Calculations on monoclinic Ta2Nb3VAsP5 in Cm, monoclinic with SevenNet-0 (machine-learned potential) yield a bulk modulus of 160 GPa.
Calculations on orthorhombic BaSrCu2Sn4 in Amm2, orthorhombic with DFT (r2SCAN) yield a Sn 5p PDOS per atom integrated over occupied states of 3.2 and an occupied Sn 5p band center relative to the Fermi level of -2.46 eV.
Calculations on Fr2SeO3 in P-3m1 with r2SCAN+rVV10 yield a volume of 25.7 Å3/atom.
With r2SCAN+rVV10, we obtain for orthorhombic Cs2Mn3S4 in Ibam, orthorhombic a magnetic moment per atom of 0.00 μB/atom.
With r2SCAN+rVV10, we obtain for tetragonal C6H10AuCl in P41, tetragonal an Au 5d PDOS per atom integrated over occupied states of 9.4, a barycentre of the filled part of the Au 5d band referenced to the valence band edge Ev of -2.62 eV, a C 2p PDOS per atom integrated over occupied states of 3.2, a H 1s PDOS per atom integrated over occupied states of 0.7, a barycentre of the filled part of the H 1s band referenced to the valence band edge Ev of -5.22 eV and a Cl 3p PDOS per atom integrated over occupied states of 5.6.
Calculations on tetragonal Ca2IrAu3Ga4 in P-4m2, tetragonal with DFT (r2SCAN) yield a mean Bader basin volume V_Bader of Ca of 13.8 Å^3, a mean Bader basin volume V_Bader of Ir of 23.7 Å^3, a mean Bader basin volume V_Bader of Au of 26.1 Å^3 and a mean Bader basin volume V_Bader of Ga of 15.9 Å^3.
Calculations on the (10-10) surface of MnCu4In in P63mc with DFT (r2SCAN) yield an electron work function of 4.42 eV.
Calculations on CsLuS2 in R-3m (at 300 K) with r2SCAN+rVV10 yield a third-order force as a percentage of the second-order force for classical thermal displacements of 20, a percent 4-phonon contribution to τ⁻¹ of heat-carrying phonons of 14 and a coherence contribution to lattice thermal conductivity in percent of 2.
Calculations on monoclinic thulium oxyorthosilicate (Tm2SiO5) in P21/c, monoclinic (at 600 K) with DFT (r2SCAN) yield a κL,a of 1.6 W/mK, a b-direction phonon thermal conductivity kph of 2.5 W/mK and a lattice thermal conductivity along the c axis of 2.4 W/mK.
Calculations on KVO3 in Pbcm with DFT (r2SCAN) yield a m*h,a of 2.2 m_0, a mh* along b of 9.2 m_0 and an effective hole mass along the crystallographic c axis of 12 m_0.
Calculations on a V_Ga center in tetragonal BaSr2GaO4F in I4/mcm, tetragonal with r2SCAN with HSE06 band edges yield a number of unpaired spins in charge state +3 of 0.00, a number of unpaired spins in charge state +2 of 1, a number of unpaired spins in charge state +1 of 0.00, a number of unpaired spins in charge state 0 of 1, a number of unpaired spins in charge state -2 of 1 and a number of unpaired spins in charge state -3 of 0.00.
With DFT (r2SCAN), we obtain for Pt 4f core electrons in orthorhombic NiPt3 in Cmmm, orthorhombic (reference: platinum, in space group 225) an EB referred to the Fermi level of 71.39 eV, a core-level binding energy shift of 0.32 eV, a core-level shift excluding final-state screening of 0.10 eV and a core-hole screening contribution to the binding energy shift of 0.22 eV.
Calculations on C18H16N4O in C2/c with r2SCAN+rVV10 yield a C 2p PDOS per atom integrated over occupied states of 2.8, a barycentre of the filled part of the C 2p band referenced to the valence band edge Ev of -5.02 eV, a H 1s PDOS per atom integrated over occupied states of 0.7, a barycentre of the filled part of the H 1s band referenced to the valence band edge Ev of -6.39 eV, an O 2p PDOS per atom integrated over occupied states of 5.1 and a barycentre of the filled part of the O 2p band referenced to the valence band edge Ev of -3.22 eV.
With DFT (r2SCAN), we obtain for CaZn2Ti2O7 in Imm2 a conduction-band effective mass along a of 1.6 m_0, a me* along b of 9.2 m_0 and a conduction-band effective mass along c of 35 m_0.
With SOGGA, we obtain for rhombohedral Pd3MoSe5 in R3, rhombohedral a formation energy per atom of -0.14 eV/atom.
Calculations on tetragonal silica (SiO2) in I-4, tetragonal with GLLB-SC yield a computed Eg of 10.35 eV. In the lab, SiO2 (phase not stated) shows a band gap of 9.2 eV.
With DFT (r2SCAN), we obtain for rhombohedral Hf2CrN in R-3m, rhombohedral a magnetic moment per atom of 0.99 μB/atom.
Calculations on monoclinic CsLiFe2Cl8 in C2/m, monoclinic with r2SCAN+U+rVV10 shifted to the HSE06 gap yield an index of refraction at 33° to the a-axis for a wavelength of 589 nm of 1.80, a 589 nm refractive index along an indicatrix axis inclined at 27° to b of 1.81 and a principal index of refraction at λ = 589 nm with vibration direction 32° from c of 1.83.
Calculations on tetragonal Sr2Pt3AgGe4 in P-4m2, tetragonal with DFT (r2SCAN) yield an interband part of Im ε(ω) at a photon energy of 3 eV of 6.2 and an interband part of Im ε(ω) at a photon energy of 5 eV of 6.7.
Calculations on an O_i center in yavapaiite-type BaGe(PO4)2 in C2/m, monoclinic with r2SCAN with HSE06 band edges (remark: further charges may be stable) yield a 0–0 transition energy for hole capture starting from charge state -2 of 3.29 eV, a relaxation energy for hole capture in charge state -2 of 1.12 eV, an average phonon energy for hole capture in charge state -2 of 60 meV, a classical hole capture barrier (q = -2) of 1.05 eV, a luminescence band maximum for radiative capture of a hole by the defect with charge -2 of 2.17 eV and an emission FWHM at 300 K for hole capture in charge state -2 of 0.67 eV.
Calculations on monoclinic LaSbP2 in Cm, monoclinic with DFT (r2SCAN) yield a size of the Sb NMR quadrupolar coupling CQ of 298 MHz and a highest Sb NQR frequency of 86.5 MHz.
With r2SCAN with HSE06 band edges, we obtain for an Al_Mg center in dolomite-type MgSn(BO3)2 a number of unpaired spins in charge state +1 of 0.00, a number of unpaired spins in charge state 0 of 1 and a number of unpaired spins in charge state -1 of 0.00.
With r2SCAN with HSE06 band edges, we obtain for Zr2Si on ZnO(000-1) (remark: this method failed its lab check) a Schottky barrier to the conduction band of -0.37 eV and a Schottky barrier to the valence band of 2.87 eV.
With DFT (r2SCAN), we obtain for zinc blende aluminum antimonide a formation energy per atom of -0.26 eV/atom. In experiments on it, the formation enthalpy is -50.2 kJ/mol (zincblende, 300 K).